Computed values

Calculations on the silver magnesium indium selenide AgMgInSe3 in Cm, monoclinic with HSE06 yield a volume of the conventional unit cell (12 atoms) of 332.0 Å³ and a volume per atom of 27.67 Å³.

With r2SCAN+rVV10, we obtain for the strontium aluminum tin sulfide SrAl2SnS6 in C2/c, monoclinic a unit cell volume of 901.2 Å³ and a number of atoms in the cell of 40.

Calculations on the zinc oxide ZnO with SevenNet-0 (machine-learned potential) yield a conventional cell volume (Z = 2) of 49.64 Å³.

Calculations on Mg2GeZnO4 in P4/mmm, tetragonal with LDA yield a conventional cell volume of 82.63 Å³ and a number of formula units Z of 1.

With r²SCAN, we obtain for CaAgSn intermetallic in P6_3mc, hexagonal a volume of the conventional unit cell (Z = 2) of 146.9 Å³.

Calculations on Ag with SCAN yield a unit-cell volume (4 atoms) of 67.77 Å³.

With MS-B86bl, we obtain for the manganese antimonide MnSb2 in I4/mcm, tetragonal a unit cell volume of 250.8 Å³ and a number of atoms in the cell of 12.

Calculations on LaNi in C2/m with PET-OMat-S (machine-learned potential) yield a unit cell volume (Z = 4) of 209.7 Å³.